Simulation summary

compound; space group; system; functional; remark; result
cubic Mg3NF3; Pm-3m; hole transport; r²SCAN with spin–orbit coupling; -; "maximum PF/τ at 300 K 15 ×10¹⁰ W/(m K² s); maximum PF/τ at 600 K 40 ×10¹⁰ W/(m K² s); maximum PF/τ at 900 K 58 ×10¹⁰ W/(m K² s)"
monoclinic ThAu4; C2/m; -; r²SCAN; -; "minimum Au–Au interatomic distance 2.72 Å; closest Th–Au contact distance 3.10 Å"
monoclinic TbYO2(OH)2; Pm; -; r²SCAN; 4f levels left out; theoretical minimum direct band gap 4.76 eV
F-43m AlP(110) on a P4_2/mnm SnO2(110) substrate; -; -; r²SCAN+rVV10; -; "W_sep 1.81 J/m²; d_min (film–substrate) 1.68 Å; interfacial dipole energy -0.880 eV"
monoclinic La6Ir3Pd; P2_1/m; -; r²SCAN; -; "EFG tensor eigenvalue V_zz for Pd -4.79 ×10²¹ V/m²; asymmetry parameter of the electric field gradient at Pd 0.17; Pd quadrupolar coupling constant C_Q (absolute value) 76.4 MHz; frequency of the uppermost Pd NQR line 22.8 MHz"
tetragonal FePd4 (121) surface; I4/m; -; r²SCAN; -; work function Φ 4.91 eV
V6IrAu; Pm-3; neutral Ir-on-Au antisite, 32-atom cell, from the pure elements; optB88-vdW; doubtful: it includes the strain energy of another functional's geometry; formation energy E_f -1.91 eV
orthorhombic La8Co2In3; Pmn2_1; -; r²SCAN; -; "minimum Co–Co interatomic distance 2.42 Å; closest La–Co contact distance 2.51 Å; closest Co–In contact distance 2.80 Å; minimum La–La interatomic distance 3.31 Å; closest La–In contact distance 3.32 Å"
orthorhombic Nb2Pd3S8; Pbam; -; r²SCAN; -; bulk modulus B_0 28 GPa
trigonal sodium aluminum molybdate (NaAlMo2O8); P-3m1; -; mBEEF; doubtful; m_e* 2.82 m_e
rhombohedral La4Zn2In; R-3m; -; r²SCAN; -; ρλ along the worst axis 39.6 ×10⁻¹⁶ Ω m²
orthorhombic Ba(H2S)(SH)2; Pmc2_1; -; r²SCAN+rVV10; -; volume 18.8 A^3/atom
hexagonal V4AuC3; P6_3/mmc; -; r²SCAN; -; electronic density of states at the Fermi level N(E_F) 0.56 per eV per atom
orthorhombic calcium orthostannate (Ca2SnO4); Pbam; -; HSE; -; "κ_lat (a axis, 300 K, HSE06 BTE) 7.96 W/(m K); phononic thermal conductivity κ_ph parallel to the crystallographic b axis at 300 K from the BTE at the HSE06 level 8.22 W/(m K); phonon thermal conductivity along c at 300 K from Boltzmann transport calculations with the HSE06 hybrid functional 15.84 W/(m K); mean free path above which phonons carry half of the heat at 300 K (Boltzmann transport, HSE06) 31.1 nm; average isotopically pure lattice thermal conductivity at 300 K (BTE, HSE06) 10.83 W/(m K); four-phonon scattering fraction for heat-carrying phonons at 300 K (BTE, HSE06) 6.1 %"
orthorhombic MnSn2SbO8; Cmmm; -; HSE; -; "theoretical minimum direct band gap 2.60 eV; theoretical electronic band gap E_g with SOC included 2.47 eV"
orthorhombic ordered MgSe0.75S0.25; Pmn2_1; 300 K; r²SCAN+rVV10; -; "intragranular κ_lat along the a axis (grain size 100 nm) 5.2 W/(m K); b-axis κ_ph within one 100 nm crystallite 5.0 W/(m K); c-axis κ_ph within one 100 nm crystallite 6.4 W/(m K)"
KNaSr2Cl6; R3; -1.6% biaxial strain in the (10-10) plane; GGA-PBEsol; -; theoretical min. direct gap 5.263 eV
trigonal Mg4NiPdAl2; P-3m1; m/n superlattice, m = 2, n = 2; GGA-PBEsol; -; enthalpy of formation -0.36 eV atom⁻¹
monoclinic Ba2Rh2Sn2N; C2/m; -; r²SCAN; -; theoretical electronic band gap E_g with SOC included 0.00 eV
monoclinic MnVSe4; C2/m; -; r²SCAN+rVV10; -; "logarithmic derivative of the magnetic moment with respect to volume 0.33; bulk modulus 36.3 GPa"
orthorhombic Ni5Pd6Cu; Immm; -; r²SCAN; -; "ρλ along the worst axis 9.20 ×10⁻¹⁶ Ω m²; charge-current spin polarization P_j 56 %"
tetragonal Ba2SrPd4Sn3; P-4m2; -; r²SCAN; -; "volume-normalized absorption cross section of a small nanosphere in water (400–700 nm) 24 μm²/μm³; volume-normalized absorption cross section of a small nanosphere in water (700–1350 nm) 8.4 μm²/μm³"
tetragonal BaInGeF; P4/nmm; hole transport; HSE06 with spin–orbit coupling; -; "Seebeck coefficient α for a doping density of 1e+18/cm³ at 900 K 14 uV/K; Seebeck coefficient α for a doping density of 1e+19/cm³ at 900 K 14 uV/K; Seebeck coefficient α for a doping density of 1e+21/cm³ at 900 K 29 uV/K"
rhombohedral Ba2LaBiO6; R-3; -; r²SCAN; -; enthalpy of formation -2.60 eV atom⁻¹